Calculated properties

Q: What does DFT-PBEsol give for Pt3Ni2Al3 [P4mm]?
A: The volume of the conventional unit cell (Z = 1) is 108.7 Å³.

Task: estimate the PET-OMAD-S (machine-learned potential) result for tantalum platinum silicide (TaPtSi2) [P4/mmm, tetragonal].
Answer: volume of the conventional unit cell (4 atoms) 57.27 Å³

Q: What does DFT (r2SCAN) give for Tl3AsO4 [P-43n, cubic]?
A: The volume of the conventional unit cell (Z = 2) is 320.6 Å³.

Q: What does r2SCAN+rVV10 give for Ba [Im-3m, cubic]?
A: The volume of the conventional unit cell (2 atoms) is 125.5 Å³ and the volume per atom is 62.73 Å³.

Task: estimate the DFT-PBEsol result for rhombohedral BiAlO3.
Answer: volume of the conventional unit cell (hexagonal axes) 329.9 Å³ and number of formula units Z 6

Task: estimate the DFT-PBEsol result for BaAl2GeO6 [R-3, rhombohedral].
Answer: volume of the conventional unit cell (hexagonal axes) 392.6 Å³ and number of formula units Z 3

Task: estimate the DFT (r2SCAN) result for hafnium tantalum carbide (HfTaC) [P3m1, trigonal].
Answer: volume of the conventional unit cell (3 atoms) 44.73 Å³

Q: What does DFT (r2SCAN) give for Mn2FeRh3 intermetallic [P4/mmm, tetragonal]?
A: The volume of the conventional unit cell (Z = 1) is 82.80 Å³ and the volume per atom is 13.80 Å³.

Q: What does PET-OMAD-S (machine-learned potential) give for calcium iridium aluminum silicide (CaIrAl4Si2) [P4/mmm, tetragonal]?
A: The volume of the conventional unit cell is 142.6 Å³ and the number of atoms in the cell is 8.

Q: What does r2SCAN+U give for silver copper iron fluoride (AgCuFeF6) [C2/c, monoclinic]?
A: The volume of the conventional unit cell is 493.6 Å³, the number of formula units Z is 4 and the volume per atom is 13.71 Å³.

Q: What does DFT-PBEsol give for MgZn4Se2STe2 [Cm]?
A: The volume of the conventional unit cell is 491.3 Å³ and the number of formula units Z is 2.

Task: estimate the r2SCAN+rVV10 result for Zn4SSe2Te [P3m1, trigonal].
Answer: volume of the conventional unit cell 184.2 Å³ and number of formula units Z 1